First-principles data

DFT-PBEsol gives Ba2MnO3 in #71 a lowest optical phonon frequency at Γ (imaginary shown as negative) of 93.56 1/cm.